At the r2SCAN+U level, a random alloy of Gd0.375Ca0.625TiO3 [Pnma] shows an average Gd–O nearest-neighbor distance of 2.46 Å and an average Ca–O nearest-neighbor distance of 2.51 Å.

According to r2SCAN+rVV10, a random alloy of In0.631Ga0.369P [F-43m] has an average In–P nearest-neighbor distance of 2.53 Å and an average Ga–P nearest-neighbor distance of 2.38 Å.

According to r2SCAN meta-GGA, the random-alloy phase of Rh0.746Ni0.254 [Fm-3m, no. 225] has an average Ni–Ni nearest-neighbor distance of 2.61 Å, an average Ni–Rh nearest-neighbor distance of 2.63 Å and an average Rh–Rh nearest-neighbor distance of 2.66 Å.

At the r2SCAN+U level, the random-alloy phase of Y0.375Gd0.625VO3 [Pnma, no. 62] shows an average Gd–O nearest-neighbor distance of 2.45 Å and an average Y–O nearest-neighbor distance of 2.43 Å.

At the r2SCAN meta-GGA level, the random-alloy phase of Ag0.125Cu0.875GaSe2 [I-42d, no. 122] shows an average Cu–Se nearest-neighbor distance of 2.41 Å and an average Ag–Se nearest-neighbor distance of 2.59 Å.

At the r2SCAN meta-GGA level, a random alloy of Sr4Hf0.714Ti2.286O10 [I4/mmm] shows an average Hf–O nearest-neighbor distance of 2.05 Å and an average Ti–O nearest-neighbor distance of 1.96 Å.

According to r2SCAN+rVV10, the random-alloy phase of AgGa0.625In0.375Se2 [I-42d, no. 122] has an average In–Se nearest-neighbor distance of 2.59 Å and an average Ga–Se nearest-neighbor distance of 2.42 Å.

According to r2SCAN+rVV10, the random-alloy phase of Cu2Cd0.1Zn0.9GeTe4 [I-42m, no. 121] has an average Cd–Te nearest-neighbor distance of 2.81 Å and an average Zn–Te nearest-neighbor distance of 2.65 Å.

According to r2SCAN meta-GGA, a random alloy of MgTa1.286Bi0.714O6 [P42/mnm] has an average Ta–O nearest-neighbor distance of 1.99 Å and an average Bi–O nearest-neighbor distance of 2.09 Å.

At the r2SCAN meta-GGA level, the random-alloy phase of ZrZnV [Fd-3m, no. 227] shows an average Zn–Zn nearest-neighbor distance of 2.60 Å, an average Zn–V nearest-neighbor distance of 2.66 Å and an average V–V nearest-neighbor distance of 2.56 Å.

At the r2SCAN meta-GGA level, a random alloy of CuAl0.5In0.5S2 [I-42d] shows an average Al–S nearest-neighbor distance of 2.28 Å and an average In–S nearest-neighbor distance of 2.47 Å.

According to r2SCAN meta-GGA, the random-alloy phase of SrCu0.767Ag0.233SF [P4/nmm, no. 129] has an average Ag–Ag nearest-neighbor distance of 2.95 Å, an average Ag–Cu nearest-neighbor distance of 2.94 Å, an average Ag–S nearest-neighbor distance of 2.62 Å, an average Cu–Cu nearest-neighbor distance of 2.75 Å and an average Cu–S nearest-neighbor distance of 2.47 Å.

According to r2SCAN meta-GGA, the random-alloy phase of Sr0.5Ca0.5MoO4 [I4_1/a, no. 88] has an average Ca–O nearest-neighbor distance of 2.49 Å and an average Sr–O nearest-neighbor distance of 2.57 Å.

At the r2SCAN+U level, the random-alloy phase of Mg0.125Ni0.875WO4 [P2/c, no. 13] shows an average Ni–O nearest-neighbor distance of 2.07 Å and an average Mg–O nearest-neighbor distance of 2.08 Å.

At the r2SCAN meta-GGA level, the random-alloy phase of Ge0.881Sn0.119O2 [P4_2/mnm, no. 136] shows an average Sn–O nearest-neighbor distance of 2.02 Å and an average Ge–O nearest-neighbor distance of 1.90 Å.

According to r2SCAN+U, the random-alloy phase of BiAl0.75Fe0.25O3 [R3c, no. 161] has an average Fe–O nearest-neighbor distance of 2.02 Å and an average Al–O nearest-neighbor distance of 1.94 Å.

According to r2SCAN+rVV10, a random alloy of Pt0.619Hf0.381Se2 [P-3m1] has an average Pt–Se nearest-neighbor distance of 2.53 Å and an average Hf–Se nearest-neighbor distance of 2.67 Å.

At the r2SCAN meta-GGA level, a random alloy of FePt0.25Pd0.75 [P4/mmm] shows an average Fe–Pt nearest-neighbor distance of 2.67 Å, an average Fe–Pd nearest-neighbor distance of 2.68 Å, an average Pt–Pt nearest-neighbor distance of 2.74 Å, an average Pt–Pd nearest-neighbor distance of 2.72 Å and an average Pd–Pd nearest-neighbor distance of 2.71 Å.

At the r2SCAN meta-GGA level, the random-alloy phase of BaRuCrAs2 [I4/mmm, no. 139] shows an average Ru–As nearest-neighbor distance of 2.43 Å and an average Cr–As nearest-neighbor distance of 2.52 Å.

At the r2SCAN+rVV10 level, a random alloy of Mo0.85Mn0.15Te2 [P63/mmc] shows an average Mo–Te nearest-neighbor distance of 2.73 Å and an average Mn–Te nearest-neighbor distance of 2.68 Å.

At the r2SCAN meta-GGA level, a random alloy of Ti0.5Zr0.5C [Fm-3m] shows an average Ti–C nearest-neighbor distance of 2.24 Å and an average Zr–C nearest-neighbor distance of 2.30 Å.

According to r2SCAN+U, the random-alloy phase of Mg0.375Ni0.625O [Fm-3m, no. 225] has an average Ni–O nearest-neighbor distance of 2.10 Å and an average Mg–O nearest-neighbor distance of 2.09 Å.